Formula & Symmetry & Functional & States at the Fermi level [per eV per atom] \\
\hline
La2IrGa2 & C2/m & DFT-r2SCAN & 0.75 \\
In$_{5}$NiSc & P4/mmm, #123 & DFT-r2SCAN & 0.44 \\
Pt$_{4}$BaB$_{4}$ & I4/m, #87 & DFT-r2SCAN & 0.19 \\
EuCrH5 & Pnma & DFT-r2SCAN & 0.10 \\
TiInSe$_{2}$ & R-3m, #166 & DFT-r2SCAN & 0.56 \\
FeMgLa$_{2}$C & P4/mmm, #123 & DFT-r2SCAN & 0.77 \\
Sr3Pd2In9 & Immm & DFT-r2SCAN & 0.35 \\
GaPd$_{8}$Se$_{2}$ & P-1, #2 & DFT-r2SCAN & 0.45 \\
SnAlZn & P4/nmm, #129 & DFT-r2SCAN & 0.39 \\
In$_{5}$Ag & Cmmm, #65 & DFT-r2SCAN & 0.41 \\
ErIr3B2 & P6/mmm & DFT-r2SCAN & 0.28 \\
AuPd$_{2}$Ca & R-3m, #166 & DFT-r2SCAN & 0.39 \\
Hf6NbAl5 & Cmmm & DFT-r2SCAN & 0.61 \\
PdLa$_{4}$Ge$_{2}$ & I-42d, #122 & DFT-r2SCAN & 0.84 \\
Pd$_{6}$Y$_{2}$Sb$_{3}$ & P-62m, #189 & DFT-r2SCAN & 0.41 \\
HfNi5Sb & P4/mmm & DFT-r2SCAN & 0.49 \\
Zn$_{2}$Au$_{3}$Ba & Cmcm, #63 & DFT-r2SCAN & 0.36 \\
Sn$_{2}$ZnLa$_{2}$ & C2/m, #12 & DFT-r2SCAN & 0.19 \\
Nb$_{2}$TiTe$_{4}$Se$_{2}$ & R3m, #160 & r2SCAN+rVV10 & 0.44 \\
Ti2Rh9Pd & P4/mmm & DFT-r2SCAN & 0.87 \\
Ni$_{12}$Cr$_{3}$Ti & P4/mmm, #123 & DFT-r2SCAN & 0.83 \\
Fe$_{6}$MnSi & Cmmm, #65 & DFT-r2SCAN & 0.53 \\
Ta4Mo2Ga3C3 & C2/c & DFT-r2SCAN & 0.41 \\
Bi$_{2}$ZnSrK$_{2}$ & Pmc2$_{1}$, #26 & r2SCAN+rVV10 & 0.004 \\